Computed values

Within r2SCAN meta-GGA, the (10-14) surface of BaGdPd2P2 (space group P63/mmc) is found to have a surface energy of 0.91 J/m².

Within GGA-PBEsol, ZnInPO (space group Pmc21) (-1.5% uniaxial strain along [100]) is found to have a density of states within about 0.2 eV of the Fermi level of 0.091 states/eV per atom, an energy relative to the unstrained cell of 1.175 meV/atom and a uniaxial stress, positive in tension of -1.374 GPa.

A vacancy on the Te sublattice in CuAlTeS (space group Cc) was studied in r2SCAN with HSE06 band edges, where its unpaired electrons (charge +2) equals 0.00, its unpaired electrons (charge 0) equals 0.00, its unpaired electrons (charge -1) equals 1 and its unpaired electrons (charge -2) equals 0.00.

Within r2SCAN meta-GGA, BiGa₂IrO₈ (space group Cmmm) is found to have a largest spin moment within a sphere of 0.79 μB.

Within r2SCAN meta-GGA, Hf11Au6N6 (space group Cmcm) is found to have a shear modulus of 88 GPa and a Young's modulus of 229 GPa.

Positive charge carriers (holes) in 3R-MoSe₂ was studied in r2SCAN with spin–orbit coupling (remark: The undoped crystal's own electrons and holes change the coefficient by 10 μV/K or more up to 10¹⁸ per cm³ at 900 K, and the second set's often at heavier doping and lower temperature too. Those values hang on the gap, and on giving electrons and holes the same relaxation time. r2SCAN usually makes a gap too narrow. HSE06 gives these bands a gap of 1.37 eV), where its Seebeck coefficient at 900 K (doping 1e+18 per cm³) equals 430 μV/K, its Seebeck coefficient at 900 K (doping 1e+19 per cm³) equals 440 μV/K, its Seebeck coefficient at 900 K (doping 1e+20 per cm³) equals 254 μV/K and its Seebeck coefficient at 900 K (doping 1e+21 per cm³) equals 118 μV/K.

Within r2SCAN meta-GGA, YMgPt₂ (space group P4/mmm) is found to have a states at the Fermi level of 0.32 per eV per atom.

PuSe₂I₂ (space group P1̄) was studied in r2SCAN+rVV10, where its hole density of states mass equals 7.4 m_e, its effective density of valence states at 300 K equals 5e+20 per cm³ and its distance to the next valence band of its spin equals 0.07 eV.

Within r2SCAN meta-GGA, Mg₄NiPd₂ (space group R3̄m) is found to have a nearest neighbours (Mg–Pd) of 2.62 Å and a nearest neighbours (Mg–Ni) of 2.69 Å.

Mg₃PtAu₂ (space group P4/mmm) was studied in r2SCAN meta-GGA, where its lattice constant a equals 3.189 Å, its lattice constant c equals 9.914 Å, its density equals 10.90 g/cm³, its mean distance to the nearest neighbour equals 2.779 Å and its shortest distance between two atoms equals 2.730 Å.

Within DD-RSH-CAM, substitutional Mg on the Cu site in CuInZrSe₃ (space group Cmcm) is found to have a transition level above valence band (+1/0) of 0.70 eV and a transition level below conduction band (+1/0) of 0.00 eV.

Within r2SCAN+rVV10, Nd₂Te₃ (space group Pnma) (at T = 300 K) is found to have a lattice thermal conductivity (a) of 1.8 W/(m K), a lattice thermal conductivity (b) of 2.6 W/(m K) and a lattice thermal conductivity (c) of 1.5 W/(m K).

Ti₃Ta (space group Cmcm) was studied in r2SCAN meta-GGA, where its field gradient Vzz (Ta) equals 7.34 ×10²¹ V/m², its field gradient's asymmetry (Ta) equals 0.99, its quadrupole coupling size (Ta) equals 563 MHz and its highest NQR line (Ta) equals 108 MHz.

Within r2SCAN meta-GGA, a (0001)-oriented surface of TiWRe₂ (space group R3̄m) is found to have a surface energy of 3.57 J/m².

Within PET-OMat-S (machine-learned potential), Ca₄Au₂BiP (space group P2/m) (remark: without LO-TO splitting) is found to have a highest zone-center phonon frequency of 218 cm⁻¹.

Within r2SCAN+rVV10, NaSrAs (space group P6̄2m) is found to have an energy above hull of 0.0 meV/atom, a cohesive energy of 3.12 eV/atom and a density of 3.85 g/cm³.